First-principles data

CrLiBr₄ (P2/m, #10) by DFT-HSE06 => calculated energy gap 2.47 eV
TaNb2Se5 (Cm) by r2SCAN+rVV10 => average volume per atom 20.5 Å^3/atom